{"formula": "CoNiRuTa", "sg": "#47", "xc": "r2SCAN", "magnetization M [μ_B/atom]": 0.38}
{"formula": "gadolinium pyrosilicate", "sg": "#12", "case": "under 5 GPa", "xc": "BEEF-vdW", "magnetization M [μ_B/atom]": 1.27}
{"formula": "DyMn2Ge2", "sg": "I4/mmm", "case": "(100) surface, 3.9 Å film", "xc": "PBEsol", "magnetization M [μ_B/atom]": 2.13}
{"formula": "Ag3MgSc4", "sg": "#47", "xc": "r2SCAN", "magnetization M [μ_B/atom]": 0.00}
{"formula": "Cu2MoO5", "sg": "C2/m", "xc": "r2SCAN", "magnetization M [μ_B/atom]": 0.00}
{"formula": "FeCo4Al", "sg": "P3m1", "xc": "r2SCAN", "magnetization M [μ_B/atom]": 1.61}
{"formula": "CoGa2Sc3", "sg": "#62", "xc": "r2SCAN", "magnetization M [μ_B/atom]": 0.00}
{"formula": "Cl6CrRbZn", "sg": "#149", "xc": "r2SCAN+U+rVV10", "magnetization M [μ_B/atom]": 0.33}
{"formula": "Ni2SiSr2", "sg": "#166", "xc": "r2SCAN+rVV10", "magnetization M [μ_B/atom]": 0.00}
{"formula": "Sb7Se17Ta4", "sg": "#143", "xc": "r2SCAN+D4", "magnetization M [μ_B/atom]": 0.00}
{"formula": "O24P6SnW3", "sg": "#1", "xc": "r2SCAN+U", "magnetization M [μ_B/atom]": 0.12}
{"formula": "CrMnPt6", "sg": "#123", "xc": "LDA (VWN)", "magnetization M [μ_B/atom]": 0.83}
{"formula": "CrTa2", "sg": "#139", "xc": "r2SCAN", "magnetization M [μ_B/atom]": 0.14}
{"formula": "AlMo4S8", "sg": "#119", "case": "(001)-oriented surface, thickness t = 4.8 Å", "xc": "HSE06", "magnetization M [μ_B/atom]": 0.08}
{"formula": "Co3Si5", "sg": "#118", "xc": "r2SCAN", "remark": "the magnetic order is undecided", "magnetization M [μ_B/atom]": 0.06}
{"formula": "CCa2Co2Ge2", "sg": "#12", "xc": "r2SCAN", "magnetization M [μ_B/atom]": 0.00}
{"formula": "Fe2B", "sg": "I4/mcm", "case": "at 4.5 GPa", "xc": "MVS", "magnetization M [μ_B/atom]": 1.53, "experiment": "Fe2B (I4/mcm) at ambient pressure: saturation moment per atom 1.27 μB (extrapolated to 0 K)"}
{"formula": "O2ScTl", "sg": "#166", "xc": "HSE06", "magnetization M [μ_B/atom]": 0.00}
{"formula": "AgBr8Mn2Rb", "sg": "#147", "xc": "r2SCAN+U+rVV10", "magnetization M [μ_B/atom]": 0.67}
{"formula": "BaAmCl6", "sg": "R-3", "xc": "r2SCAN+rVV10", "magnetization M [μ_B/atom]": 0.62}
{"formula": "Ba8GeMn", "sg": "#129", "xc": "r2SCAN", "magnetization M [μ_B/atom]": 0.01}
{"formula": "S4Sc8Se3", "sg": "#12", "xc": "r2SCAN", "magnetization M [μ_B/atom]": 0.00}
{"formula": "GeInO", "sg": "#67", "xc": "r2SCAN", "magnetization M [μ_B/atom]": 0.00}
{"formula": "manganese(III) arsenate", "sg": "#14", "xc": "r2SCAN+U", "magnetization M [μ_B/atom]": 0.67}
{"formula": "AlAsCaCdS2", "sg": "#160", "xc": "r2SCAN+rVV10", "magnetization M [μ_B/atom]": 0.00}
{"formula": "O4Ru2Zn", "sg": "#92", "xc": "r2SCAN", "magnetization M [μ_B/atom]": 0.29}
{"formula": "NaO12Pb5Sc", "sg": "#11", "xc": "r2SCAN+rVV10", "magnetization M [μ_B/atom]": 0.00}
{"formula": "AgBa4Ca2Hf8NdO24", "sg": "#1", "xc": "r2SCAN", "remark": "4f moments left out", "magnetization M [μ_B/atom]": 0.00}
{"formula": "Be4S4Sn", "sg": "#166", "xc": "r2SCAN+rVV10", "magnetization M [μ_B/atom]": 0.00}
{"formula": "SrVO3F", "sg": "Pm", "xc": "r2SCAN", "magnetization M [μ_B/atom]": 0.00}
{"formula": "PuSe2", "sg": "P4/nmm", "case": "+1.5% biaxial strain in the (001) plane, other dimensions held", "xc": "TASK", "magnetization M [μ_B/atom]": 1.65}
{"formula": "Mg2NiO3", "sg": "#164", "xc": "r2SCAN+U", "remark": "the magnetic order is undecided", "magnetization M [μ_B/atom]": 0.33}